First-principles data

When Ni3SnO6 (R3) is calculated with PBE+U, the cell volume V (hexagonal axes) is 315.9 Å³ and the number of formula units Z is 3.

When Pd4GeSi3 (Pm) is calculated with DFT-r2SCAN, the unit-cell volume is 120.9 Å³, the number of formula units Z is 1 and the volume per atom is 15.11 Å³.

When HfSrO$_{3}$ (R3m) is calculated with DFT-PBEsol (remark: doubtful), the volume of the conventional unit cell (hexagonal axes) is 205.6 Å³ and the number of formula units Z is 3.

We ran DFT-r2SCAN on Sr$_{5}$Si$_{3}$H (I4/mcm) and found that its unit cell volume (36 atoms) is 1024 Å³.

We ran DFT-r2SCAN on TiZr$_{2}$HgS$_{6}$ (R$\bar{3}$m) and found that its unit cell volume (hexagonal axes) is 731.4 Å³ and its number of atoms in the cell is 30.

We ran r2SCAN+rVV10 on YErNa$_{2}$Se$_{4}$ (P2/m) and found that its volume of the unit cell (8 atoms) is 198.9 Å³.

When Zr$_{3}$Sm$_{2}$O$_{9}$ (C2) is calculated with DFT-r2SCAN, the unit-cell volume is 364.6 Å³, the number of formula units Z is 2 and the volume per atom is 13.02 Å³.

When RuB (P6$_{3}$/mmc) is calculated with DFT-r2SCAN, the volume of the conventional unit cell (Z = 2) is 40.54 Å³.